Simulation summary

Ag3TaS2Te2 (Cmm2) was studied in PET-OMat-S (machine-learned potential), where its volume of the conventional unit cell equals 494.1 Å³, its number of formula units Z equals 2 and its volume per atom equals 30.88 Å³. Within DFT-LDA, Pd7Al (Fm-3m) is found to have a volume of the conventional unit cell (Z = 4) of 450.0 Å³. the Au-Pb-Bi compound AuPbBi (F-43m) was studied in SCAN+rVV10, where its volume of the conventional unit cell equals 331.9 Å³ and its number of formula units Z equals 4. O8 Pb1 Si2 Sn1 (P2/m) was studied in r²SCAN+rVV10, where its volume of the conventional unit cell (12 atoms) equals 122.5 Å³ and its volume per atom equals 10.21 Å³. strontium copper tungsten sulfide (Sr2CuWS6) (Fm-3m) was studied in RPBE, where its volume of the conventional unit cell (Z = 4) equals 899.4 Å³ and its volume per atom equals 22.48 Å³. cubic cesium germanium tribromide was studied in B3LYP, where its volume of the conventional unit cell (Z = 1) equals 184.0 Å³. Within r2SCAN meta-GGA, Cl1 La3 N2 (P6_3/mmc) is found to have a volume of the conventional unit cell of 252.6 Å³ and a number of formula units Z of 2. tetragonal zirconium dioxide was studied in PET-OMAD-S (machine-learned potential), where its volume of the conventional unit cell equals 66.48 Å³, its number of atoms in the cell equals 6 and its volume per atom equals 11.08 Å³. Y2NiMnO6 (YNMO) (P2_1/c) was studied in r²SCAN+U, where its volume of the conventional unit cell (20 atoms) equals 217.0 Å³. the Sc-Cu compound Sc3Cu (Pnma) was studied in r²SCAN+D3(BJ)-ATM, where its volume of the conventional unit cell equals 328.6 Å³ and its number of formula units Z equals 4. Within DFT (PBE), Ge4SSe3 (P4/mmm) is found to have a volume of the conventional unit cell of 177.9 Å³, a number of formula units Z of 1 and a volume per atom of 22.24 Å³. the Sc-La-Ru-Sn compound ScLaRu2Sn2 (P4mm) was studied in DFT-LDA, where its volume of the conventional unit cell equals 132.7 Å³, its number of formula units Z equals 1 and its volume per atom equals 22.12 Å³.